NaInS2 (space group R-3m) was studied in LDA, where its unit cell volume (hexagonal axes, 12 atoms) equals 242.2 Å³ and its volume per atom equals 20.18 Å³. RhLiCs2I6 (space group P-3m1) was studied in r2SCAN+rVV10, where its unit-cell volume (10 atoms) equals 376.6 Å³ and its volume per atom equals 37.66 Å³. Within PBE, Al3RuY3Ge2 (space group P-62m) is found to have a cell volume V (Z = 1) of 179.6 Å³ and a volume per atom of 19.96 Å³. ScPbS2 (space group R-3m) was studied in r²SCAN, where its unit-cell volume (hexagonal axes) equals 299.8 Å³ and its number of formula units Z equals 3. ZnCd3Se4 (space group R3m) was studied in MACE-MPA-0 (machine-learned potential), where its volume of the unit cell (hexagonal axes) equals 685.0 Å³ and its number of formula units Z equals 3. Within MACE-MPA-0 (machine-learned potential), wurtzite ZnSe (space group P63mc) is found to have a conventional cell volume (Z = 2) of 95.23 Å³ and a volume per atom of 23.81 Å³. AuAl (space group P212121) was studied in r²SCAN, where its unit-cell volume (Z = 4) equals 138.2 Å³ and its volume per atom equals 17.28 Å³. W3V2 (space group R-3m) was studied in r2SCAN+D3(BJ)-ATM, where its volume of the unit cell (hexagonal axes) equals 220.1 Å³ and its number of formula units Z equals 3. SrRa2Cl6 (space group Immm) was studied in r2SCAN+rVV10, where its conventional cell volume (Z = 2) equals 585.0 Å³. Within r²SCAN, Pd5Pt (space group P4/mmm) is found to have a unit-cell volume (Z = 1) of 89.82 Å³. RaAs2O6 (space group P-31m) was studied in HSE06, where its cell volume V (9 atoms) equals 125.6 Å³. Cd(OH)Cl (space group P-3m1) was studied in HSE06+D3, where its volume of the unit cell equals 244.3 Å³ and its number of atoms in the cell equals 16. Within r²SCAN, LiGe (space group Cmcm) is found to have a volume of the unit cell (Z = 4) of 146.2 Å³. Within PBE, BiPb (space group P4/mmm) is found to have a cell volume V (2 atoms) of 64.62 Å³. Mn3Ir (space group Pm-3n) was studied in r²SCAN (remark: not the ground state), where its volume of the conventional unit cell (8 atoms) equals 120.5 Å³. Within GFN1-xTB (tight binding), fcc palladium is found to have a unit cell volume (4 atoms) of 63.32 Å³. Within HSE06, Mn3MgSeSTe2 (space group Cm) is found to have a cell volume V (16 atoms) of 454.5 Å³. Within r2SCAN+rVV10, Sr2GeCl6 (space group P21/c) is found to have a volume of the unit cell (18 atoms) of 467.5 Å³. LuCs3Cl6 (space group P21/c) was studied in r2SCAN+rVV10, where its unit cell volume equals 727.2 Å³ and its number of formula units Z equals 2. Ni2Au3Sr (space group P6/mmm) was studied in MS1, where its unit-cell volume equals 108.1 Å³ and its number of formula units Z equals 1. Within r2SCAN+rVV10, Ni3Zn (space group Pm-3m) is found to have a conventional cell volume of 43.84 Å³ and a number of atoms in the cell of 4. Within r2SCAN+rVV10, TmErRb2Se4 (space group P2/m) is found to have a unit cell volume of 234.5 Å³ and a number of formula units Z of 1. Within PET-OMat-S (machine-learned potential), LaKSiS4 (space group P21/m) is found to have a cell volume V (14 atoms) of 375.2 Å³ and a volume per atom of 26.80 Å³. ZnIr2NiLi2 (space group Cm) was studied in r²SCAN, where its volume of the conventional unit cell (Z = 2) equals 154.7 Å³. Cs3MnBr5 (space group I4/mcm) was studied in r²SCAN, where its volume of the conventional unit cell equals 1452 Å³ and its number of atoms in the cell equals 36. Within r2SCAN+rVV10, YGaI4 (space group C2/m) is found to have a conventional cell volume of 478.8 Å³ and a number of formula units Z of 2. Within BEEF-vdW, Al4Cu2Ru (space group Cmmm) is found to have a cell volume V of 206.5 Å³, a number of formula units Z of 2 and a volume per atom of 14.75 Å³. SnPbCs (space group I-42m) was studied in r²SCAN, where its volume of the conventional unit cell equals 1161 Å³, its number of atoms in the cell equals 24 and its volume per atom equals 48.38 Å³. MnCoAl2 (space group P4/mmm) was studied in MACE-MPA-0 (machine-learned potential), where its cell volume V (Z = 1) equals 48.75 Å³. Cd8RbCsAs6 (space group P2/m) was studied in PBEsol, where its cell volume V equals 431.7 Å³, its number of formula units Z equals 1 and its volume per atom equals 26.98 Å³. Within PBE, LuPb2TaO6 (space group R3) is found to have a unit cell volume (hexagonal axes) of 471.6 Å³ and a number of formula units Z of 3. Within Stillinger-Weber (force field), Zn2TeSe (space group Cm) is found to have a cell volume of 530.6 Å³ and a number of formula units Z of 4.